Calculated properties

Na5CuI4 (space group I4/mmm), temperature: 300, bands: hse06, carriers: holes, doping: 19 by r2SCAN's bands fitted to HSE06's (with spin-orbit coupling) -> band gap of the bands used, in HSE06 with spin-orbit coupling 1.76 eV
monoclinic RuP4 (space group P21/c), temperature: 600, bands: hse06, carriers: holes, doping: 19 by r2SCAN's bands fitted to HSE06's (with spin-orbit coupling) -> band gap of the bands used, in HSE06 with spin-orbit coupling 1.83 eV
AgGaTe2 (space group I-42d), temperature: 300, bands: hse06, carriers: electrons, doping: 19 by r2SCAN's bands fitted to HSE06's (with spin-orbit coupling) -> band gap of the bands used, in HSE06 with spin-orbit coupling 1.06 eV
rhombohedral Sn2P2Se6 (space group R-3), temperature: 600, bands: hse06, carriers: holes, doping: 19 by r2SCAN's bands fitted to HSE06's (with spin-orbit coupling) -> band gap of the bands used, in HSE06 with spin-orbit coupling 1.66 eV
rhombohedral InNaCl3 (space group R3) by r2SCAN's bands fitted to HSE06's (with spin-orbit coupling) -> band gap of the bands used, in HSE06 with spin-orbit coupling 3.46 eV